| crystal | symmetry | method | ΔE(VB1–VB2) [eV] |
|---|---|---|---|
| Ni2Ba2CsH11 | I4/mmm, no. 139 | r2SCAN | 1.99 |
| La2GeO4Se | Pbcm, no. 57 | r2SCAN | 0.00 |